Nb2O3 (C2/c) was studied in HSE06, where its net magnetic moment equals 0.00 μB/formula unit.
Within r2SCAN, Ga9Co2Y3 (Immm) is found to have a net magnetic moment of 0.00 μB/formula unit.
Within PBE, CoCaGe2 (Immm) is found to have a net magnetic moment of 0.00 μB/formula unit.
Within r²SCAN+U, VAl2O4 (P21/m) is found to have a net magnetic moment of 0.00 μB/formula unit.
Within PBEsol, CoTiGe (P31m) is found to have a net magnetic moment of 0.12 μB/formula unit.
PbNaCs2Cl6 (Fm-3m) was studied in r²SCAN+rVV10 (remark: the magnetic order is undecided), where its net magnetic moment equals 0.00 μB/formula unit.
Within r²SCAN+rVV10, Sn3Ba2Sb6 (Pnma) is found to have a net magnetic moment of 0.00 μB/formula unit.
Within r2SCAN, TiNiZn (I4mm) is found to have a net magnetic moment of 0.00 μB/formula unit.
Within r²SCAN+U, Np2SrRb2O7 (I4/mmm) is found to have a net magnetic moment of 0.00 μB/formula unit.
NaGeON (Pna21) was studied in HSE06, where its net magnetic moment equals 0.00 μB/formula unit.
Within PBE, Ge3O9B2 (P-6m2) is found to have a net magnetic moment of 0.00 μB/formula unit.
Fe3Sc2Si3 (Im-3m) was studied in r2SCAN, where its net magnetic moment equals 5.42 μB/formula unit.
Within r2SCAN, Sr2GeNbO6 (Fm-3m) is found to have a net magnetic moment of 0.00 μB/formula unit.
OsGd2 (P21/m) was studied in r²SCAN+rVV10, where its net magnetic moment equals 14.55 μB/formula unit.
Within PBE, Ga2Si2Te5 (F-43m) is found to have a net magnetic moment of 0.00 μB/formula unit.
Within PBEsol+SOC, CsK2RhO2 (I4/mmm) (remark: another spin order may be lower) is found to have a net magnetic moment of 1.99 μB/formula unit.
Within PBE0, L12 Pt3Co is found to have a net magnetic moment of 3.42 μB/formula unit.
BaSc2Cu7 (R-3m) was studied in r2SCAN, where its net magnetic moment equals 0.00 μB/formula unit.
MoBi2O5 (P21/c) was studied in r²SCAN+rVV10, where its net magnetic moment equals 0.00 μB/formula unit.
Within r²SCAN+rVV10, Y3S5 (P21/m) is found to have a net magnetic moment of 0.00 μB/formula unit.
Ir5Co3Sc8Ba2 (I4/mmm) was studied in r2SCAN, where its net magnetic moment equals 0.00 μB/formula unit.
Within r²SCAN+rVV10, ZrTh2H6 (I4/mmm) is found to have a net magnetic moment of 0.00 μB/formula unit.
Nb3O (R-3c) was studied in r2SCAN, where its net magnetic moment equals 0.00 μB/formula unit.
UCuP2 (P4/nmm) was studied in PBEsol+SOC (remark: another spin order may be lower), where its net magnetic moment equals 1.63 μB/formula unit.